First-principles data

## KTl3 intermetallic in P63/mmc, #194
r²SCAN results
magnetic moment: 0.00 μB/formula unit